Simulation summary

| crystal | space group | case | functional | result |
|---|---|---|---|---|
| rhombohedral AgCu2Bi4 | R-3m, rhombohedral | 3 GPa | HSE06 | average DOS within approximately ±0.2 eV of the Fermi level 0.375 states/eV per atom |
| FeRh2S4 | I41/amd | - | r2SCAN | average DOS within approximately ±0.4 eV of the Fermi level 0.571 states/eV per atom |
| monoclinic Li2EuGeO2S2 | C2, monoclinic | - | r2SCAN | energy above the convex hull 78 meV/atom; cohesive energy Ec 4.47 eV atom⁻¹; density ρ 4.19 g/cm³ |
| trigonal AgZnAlF6 | P-31c, trigonal | - | r2SCAN shifted to the HSE06 gap | absorption threshold for vertical transitions at α = 1 μm⁻¹ 5.41 eV; theoretical E_onset − Eg 0.76 eV; absorption threshold for vertical transitions at α = 10 μm⁻¹ 8.10 eV; direct absorption coefficient at 589 nm 0.00 per μm; ideal PCE at 0.5 μm absorber thickness (direct transitions only) 0.0 % |
| trigonal RbMgMoCl6 | P312, trigonal | - | r2SCAN+U+rVV10 | atomic volume 28.9 Å3/atom |
| orthorhombic TlF | Pbcm, orthorhombic | - | r2SCAN+rVV10 | Vzz(Tl) -15.0 ×10²¹ V/m²; ηQ(Tl) 0.09; Vzz(F) 1.65 ×10²¹ V/m²; ηQ(F) 0.35 |
| monoclinic BaP3 | C2/m, monoclinic | - | r2SCAN | Vzz(Ba) -6.30 ×10²¹ V/m²; ηQ(Ba) 0.17; unsigned quadrupole coupling constant (QCC) of Ba 35.9 MHz; max. NQR freq. (Ba) 18.1 MHz |
| tetragonal Sr2Ca2SbAsO | I4mm, tetragonal | - | r2SCAN+rVV10 | dNN(Ca–O) 2.34 angstrom; dNN(Sr–O) 2.59 angstrom; dNN(Ca–As) 3.14 angstrom; dNN(Ca–Sb) 3.27 angstrom |